Simulation summary

ZrInTe [I4/mmm]
functional: MACE-MPA-0 (machine-learned potential)
unit cell volume: 292.9 Å³
number of formula units Z: 4

Ge2PoI2 [R3m]
functional: r²SCAN+rVV10
cell volume (hexagonal axes, 15 atoms): 511.4 Å³

Rb2Al2Se3S [C2/c]
functional: HSEsol
volume of the unit cell: 1802 Å³
number of atoms in the cell: 64
volume per atom: 28.15 Å³

ReVS4 [R3m]
functional: rev-vdW-DF2
cell volume (hexagonal axes): 299.6 Å³
number of atoms in the cell: 18

GaB4As4Sb [I-4]
functional: PET-OMAD-S (machine-learned potential)
unit-cell volume: 318.6 Å³
number of atoms in the cell: 20
volume per atom: 15.93 Å³

Ti3RhCo8 [P2/m]
functional: r²SCAN+rVV10
remark: doubtful
volume of the conventional unit cell: 141.7 Å³
number of formula units Z: 1
volume per atom: 11.81 Å³

Na2YSbTe4 [P2/m]
functional: PET-OMat-S (machine-learned potential)
volume of the conventional unit cell: 258.7 Å³
number of atoms in the cell: 8

anhydrous lithium hydroxide [P4/nmm]
functional: MACE-MPA-0+D3(BJ) (machine-learned potential)
volume of the unit cell: 53.23 Å³
number of formula units Z: 2
volume per atom: 8.872 Å³

NaSnSb [P63mc]
functional: DFT-PBEsol
cell volume V (6 atoms): 185.6 Å³

YNi3Si2 [P6/mmm]
functional: BEEF-vdW
cell volume: 84.84 Å³
number of formula units Z: 1

La4NiIr3 [Pm]
functional: DFT-PBEsol
cell volume V: 224.8 Å³
number of atoms in the cell: 8

FePtCo2Pd8 [Pm]
functional: DFT-PBEsol
volume of the conventional unit cell: 166.2 Å³
number of atoms in the cell: 12
volume per atom: 13.85 Å³

YSc2Sn [Cmcm]
functional: DFT-r2SCAN
volume of the unit cell: 420.8 Å³
number of formula units Z: 4

Ba2Pt2InPbGe4 [P4mm]
functional: DFT-PBEsol
unit-cell volume: 233.1 Å³
number of formula units Z: 1
volume per atom: 23.31 Å³

IBrCl [P-1]
functional: rev-vdW-DF2
cell volume V (Z = 2): 205.4 Å³

YCu8Al4 [I4/mmm]
functional: DFT-r2SCAN
volume of the conventional unit cell (26 atoms): 361.9 Å³

K3Na(SO4)2 [P-3m1]
functional: DFT-r2SCAN
volume of the unit cell: 202.3 Å³
number of atoms in the cell: 14

CrFe2ScN [P4/mmm]
functional: DFT-HSE06
remark: doubtful
unit cell volume: 67.42 Å³
number of atoms in the cell: 5

La2Li3AlPb4 [P-4m2]
functional: DFT-PBEsol
cell volume V (Z = 1): 238.0 Å³

TaW4Sn [I4/mmm]
functional: DFT-r2SCAN
conventional cell volume (Z = 4): 426.2 Å³
volume per atom: 17.76 Å³

NbPdAs2 [Pnma]
functional: DFT-r2SCAN
cell volume (Z = 4): 268.2 Å³

Ba3LaAg4 [P4/mmm]
functional: DFT-r2SCAN
volume of the conventional unit cell (Z = 1): 258.2 Å³

CaZrWO6 [P312]
functional: DFT-PBEsol
cell volume: 120.4 Å³
number of formula units Z: 1

schafarzikite-type MgSb2O4
functional: DFT-r2SCAN
cell volume (Z = 4): 430.9 Å³